Computed values

rhombohedral InCr2VO6 in R3, rhombohedral, at a temperature of 600 K by r²SCAN+U => lattice thermal conductivity 5.4 W/(m K), isotopically pure lattice thermal conductivity 5.4 W/(m K), lattice thermal conductivity in 100 nm grains 3.7 W/(m K), lattice thermal diffusivity 1.5 mm²/s, isochoric heat capacity 3.63 MJ/(m³ K), heat capacity weighted anharmonic linewidth percent of frequency 2.8
monoclinic ZnTeO4 in P2/c, monoclinic, at a temperature of 600 K by r²SCAN => lattice thermal conductivity (a) 3.2 W/(m K), lattice thermal conductivity (b) 2.7 W/(m K), lattice thermal conductivity (c) 3.5 W/(m K)